compound  space group  system  method  surface G0W0 ionization potential [eV]  depth of the G0W0 quasiparticle conduction band edge below the vacuum level [eV]
In2Si2O7  P21/c  (010) surface  G0W0 from r²SCAN, with the vacuum from r²SCAN  9.59  3.86
Bi2Si2O7(010) slab  C2/m  -  G0W0 from r²SCAN, with the vacuum from r²SCAN  6.71  2.50